Simulation summary

GGA-PBE gives orthorhombic Ca2Ge a cell volume of 337.8 Å³ and a number of atoms in the cell of 12.
BEEF-vdW predicts that HfZr2Pt3Sn3 in Amm2 has a cell volume (18 atoms) of 365.5 Å³.
r²SCAN gives Ba3Al7Si16 in P-43n a cell volume (Z = 2) of 1185 Å³.
r2SCAN+U predicts that Sr3NiIrO6 in R-3c has a cell volume (hexagonal axes, Z = 6) of 891.7 Å³.
GGA-PBE gives Ta3VRu2 in Cmmm a cell volume (Z = 2) of 189.7 Å³ and a volume per atom of 15.81 Å³.
HSEsol predicts that BaAu3Cu2 in P6/mmm (remark: doubtful: it relaxed to a cell whose proportions differ from the given one's by over 8%) has a cell volume of 115.7 Å³ and a number of atoms in the cell of 6.
r²SCAN predicts that Mn2Ni3Si in P63/mmc has a cell volume of 143.0 Å³, a number of formula units Z of 2 and a volume per atom of 11.92 Å³.
HSEsol predicts that Pb11CuSn4Te16 in P1 has a cell volume of 1041 Å³ and a number of atoms in the cell of 32.